compound  symmetry  method  result
DyPSe4  P-1, triclinic  r2SCAN+rVV10  electron mass within layers 0.59 m_e; electron density of states mass 1.3 m_e; effective density of conduction states at 300 K 3.6e+19 per cm³; distance to the next conduction band 0.56 eV; hole mass 1.6 m_e; hole mass within layers 1.5 m_e
BiNiIn2S6  P2_1/m, monoclinic  r2SCAN+rVV10  electron mass within layers 0.77 m_e; electron density of states mass 3.1 m_e; effective density of conduction states at 300 K 1.4e+20 per cm³; distance to the next conduction band of its spin 0.01 eV; hole mass 1.8 m_e; hole mass within layers 1.4 m_e
MgSbS2Br  C2/m  r2SCAN+rVV10  electron mass within layers 0.34 m_e; electron density of states mass 1.4 m_e; effective density of conduction states at 300 K 4.3e+19 per cm³; distance to the next conduction band 0.50 eV; hole mass 2.2 m_e; hole mass within layers 1.9 m_e
C4H8CdO6  P2_1/c, monoclinic  r2SCAN+rVV10  electron mass within layers 0.84 m_e; electron density of states mass 0.94 m_e; effective density of conduction states at 300 K 2.3e+19 per cm³; distance to the next conduction band 0.08 eV; hole mass 6.4 m_e; hole mass within layers 5.8 m_e